DFT results

crystal & symmetry & method & result \\
\hline
ordered Rb$_2$Se$_{0.8}$S$_{0.2}$ & I4/m, no. 87 & r2SCAN+rVV10 & rigidity modulus 6.7 GPa; Young's modulus E 17.7 GPa; Poisson ratio (ν) 0.32; ρ$_{calc}$ 3.21 g/cm3; bulk modulus (K) 16.8 GPa; elastic anisotropy (universal index) 0.08 \\
lutetium orthoniobate & P4/mmm, no. 123 & r²SCAN & rigidity modulus 63 GPa; Young's modulus E 173 GPa \\
C$_3$H$_4$LiN$_7$O & P$\bar{1}$, no. 2 & r2SCAN+rVV10 & rigidity modulus 10.9 GPa; Young's modulus E 29.3 GPa; Poisson ratio (ν) 0.35; ρ$_{calc}$ 1.74 g/cm3; bulk modulus (K) 23.8 GPa; elastic anisotropy (universal index) 19 \\
In1 N1 Y2 & P6$_3$/mmc, no. 194 & r²SCAN & rigidity modulus 55 GPa; Young's modulus E 137 GPa \\
In1 Mn1 Pd6 & I4mm, no. 107 & r²SCAN & rigidity modulus 47.8 GPa; Young's modulus E 130 GPa; Poisson ratio (ν) 0.36; ρ$_{calc}$ 10.9 g/cm3; bulk modulus (K) 161 GPa; elastic anisotropy (universal index) 1.9 \\
Li7SbS2 & Imm2 & r2SCAN+rVV10 & rigidity modulus 25 GPa; Young's modulus E 60 GPa \\
Ag4 Ca3 Y1 & P4/mmm, no. 123 & r²SCAN & rigidity modulus 17.6 GPa; Young's modulus E 46.6 GPa; Poisson ratio (ν) 0.33; ρ$_{calc}$ 5.37 g/cm3; bulk modulus (K) 45.3 GPa; elastic anisotropy (universal index) 0.18 \\
Fe1 Mn2 O6 W1 & P1, no. 1 & r2SCAN+U+rVV10 & rigidity modulus 54 GPa; Young's modulus E 146 GPa \\
ordered BaHf$_{0.5}$Zr$_{0.5}$N$_2$ & P4mm, no. 99 & r²SCAN & rigidity modulus 43.9 GPa; Young's modulus E 116 GPa; Poisson ratio (ν) 0.32; ρ$_{calc}$ 6.89 g/cm3; bulk modulus (K) 107 GPa; elastic anisotropy (universal index) 1.5 \\
Al1 Mg1 O4 V1 & Cmcm, no. 63 & r²SCAN & rigidity modulus 68 GPa; Young's modulus E 181 GPa \\
Au1 N1 Pd1 Sr2 & P4/mmm, no. 123 & r²SCAN & rigidity modulus 31.8 GPa; Young's modulus E 82.4 GPa; Poisson ratio (ν) 0.30; ρ$_{calc}$ 7.38 g/cm3; bulk modulus (K) 65.1 GPa; elastic anisotropy (universal index) 0.61 \\
Al1 Ni4 Ti3 & P4/mmm, no. 123 & r²SCAN & rigidity modulus 44.1 GPa; Young's modulus E 122 GPa; Poisson ratio (ν) 0.38; ρ$_{calc}$ 6.48 g/cm3; bulk modulus (K) 174 GPa; elastic anisotropy (universal index) 1.1 \\
Cr$_4$AlB$_6$ MAB phase & - & r²SCAN & rigidity modulus 193 GPa; Young's modulus E 453 GPa \\
Cr1 O5 P1 & Pnma, no. 62 & r2SCAN+U & rigidity modulus 33 GPa; Young's modulus E 77 GPa \\
Ba3 O9 Te2 & R$\bar{3}$c, no. 167 & r2SCAN+rVV10 & rigidity modulus 28 GPa; Young's modulus E 75 GPa \\
Li4P2O7 & P-1 & r²SCAN & rigidity modulus 32.3 GPa; Young's modulus E 81.8 GPa; Poisson ratio (ν) 0.27; ρ$_{calc}$ 2.37 g/cm3; bulk modulus (K) 56.5 GPa; elastic anisotropy (universal index) 0.59 \\